Ag1 Cd2 Ga1 S2 Se2 (Cm)
functional: DFT (r2SCAN)
hole Fröhlich polaron binding energy: 24 meV
Fröhlich binding energy for electrons: 12 meV